Computed values

r2SCAN+rVV10 predicts that Bi$_{2}$Te$_{2}$S [P2$_{1}$/m] has a minimum bismuth–sulfur bond distance d$_{min}$ of 2.71 Å and a minimum bismuth–tellurium bond distance d$_{min}$ of 3.03 Å.
r2SCAN gives Fe$_{5}$Ni$_{6}$Cu [Cmmm] a minimum iron–nickel bond distance d$_{min}$ of 2.46 Å and a minimum nickel–copper bond distance d$_{min}$ of 2.48 Å.
r2SCAN+U predicts that Na$_{2}$LiMn(CO$_{3}$)(PO$_{4}$) [P2$_{1}$/m] has a minimum carbon–oxygen bond distance d$_{min}$ of 1.28 Å, a minimum phosphorus–oxygen bond distance d$_{min}$ of 1.54 Å, a minimum lithium–oxygen bond distance d$_{min}$ of 2.02 Å, a minimum manganese–oxygen bond distance d$_{min}$ of 2.09 Å and a minimum sodium–oxygen bond distance d$_{min}$ of 2.26 Å.
r2SCAN+rVV10 gives Y$_{4}$RuSe$_{2}$ [Cmcm] a minimum yttrium–ruthenium bond distance d$_{min}$ of 2.74 Å and a minimum yttrium–selenium bond distance d$_{min}$ of 2.82 Å.
r2SCAN predicts that Au6GaBi [P4/mmm] has a minimum gold–gallium bond distance d$_{min}$ of 2.65 Å, a minimum Au–Au interatomic distance of 2.74 Å and a minimum gold–bismuth bond distance d$_{min}$ of 3.10 Å.
r2SCAN predicts that CaLuIO$_{6}$ [P-31c] has a minimum iodine–oxygen bond distance d$_{min}$ of 1.88 Å, a minimum lutetium–oxygen bond distance d$_{min}$ of 2.21 Å and a minimum calcium–oxygen bond distance d$_{min}$ of 2.41 Å.
r2SCAN+U gives RbNaPuBr$_{6}$ [P-31c] a minimum plutonium–bromine bond distance d$_{min}$ of 2.77 Å, a minimum sodium–bromine bond distance d$_{min}$ of 2.96 Å and a minimum rubidium–bromine bond distance d$_{min}$ of 3.44 Å.
r2SCAN+rVV10 predicts that Sr$_{2}$Sb [P4/nmm] has a minimum strontium–antimony bond distance d$_{min}$ of 3.37 Å.